Simulation summary

Within Meep, on r2SCAN with the gap of HSE06, MgTaVIr$_3$Sb$_3$ in Cm, no. 8 is found to have an extinction ratio of the wire-grid polariser at a wavelength of 365 nm of 53.3 dB and a transmission of the wire grid at 365 nm of 57 %.